Calculated properties

formula & space group & functional & result \\
\hline
NbMoPd & P4/nmm & DFT (r2SCAN) & atomic volume 16.2 A^3/atom \\
monoclinic PdPt2F9 (palladium platinum fluoride) & #5 & DFT (r2SCAN) & vibrational free energy at 50 K 50 meV per atom; vibrational free energy at 100 K 47 meV per atom; vibrational free energy at 200 K 32 meV per atom; vibrational free energy at 298 K 8 meV per atom; vibrational free energy at 600 K -104 meV per atom; vibrational free energy at 1000 K -309 meV per atom \\